We ran r2SCAN+rVV10 on CrSeCl (space group Pmmn) and found that its phonon mean free path at 50% cumulative lattice thermal conductivity at 300 K (BTE, r2SCAN) is 39.4 nm and its relative weight of four-phonon processes in the scattering of heat-conducting phonons at 300 K (r2SCAN Boltzmann transport) is 8.8 %.
When VS (space group P6_3/mmc) is calculated with r²SCAN, the phonon mean free path at 50% cumulative lattice thermal conductivity at 300 K (BTE, r2SCAN) is 46.5 nm and the r2SCAN four-phonon scattering fraction for heat-carrying modes at 300 K is 6 %.
When Ba2SiSb4 (space group C2/m) is calculated with r²SCAN, the phonon mean free path at 50% cumulative lattice thermal conductivity at 300 K (BTE, r2SCAN) is 18.7 nm and the relative weight of four-phonon processes in the scattering of heat-conducting phonons at 300 K (r2SCAN Boltzmann transport) is 8.1 %.
We ran r2SCAN+rVV10 on Li4NpO5 (space group I4/m) and found that its phonon mean free path at 50% cumulative lattice thermal conductivity at 300 K (BTE, r2SCAN) is 28.7 nm and its relative weight of four-phonon processes in the scattering of heat-conducting phonons at 300 K (r2SCAN Boltzmann transport) is 9.2 %.